Computed values

- P21/m Nb2Se3(10-1) on Pnna GeAsSe(001): r²SCAN+rVV10 (remark: this method failed a lab check: work of separation) work of separation W_sep 0.28 J/m²